Computed values

We ran r²SCAN on Fe₂Ni₉Al (No. 123) and found that its iron 3d density of states at the Fermi energy per eV per iron atom is 0.17, its nickel 3d density of states at the Fermi energy per eV per nickel atom is 0.51 and its aluminum 3p density of states at the Fermi energy per eV per aluminum atom is 0.17.
When La₂OS₂ (No. 14) is calculated with r²SCAN, the highest lattice vibrational frequency is 446 cm^-1, the ⟨ωph⟩ is 199 cm^-1, the Debye temperature from the mean phonon frequency is 383 K, the largest phonon band gap is 18 cm^-1, the E_ZPE is 37.1 meV/atom and the specific heat capacity at constant volume cV (T = 298 K) is 0.318 J g⁻¹ K⁻¹.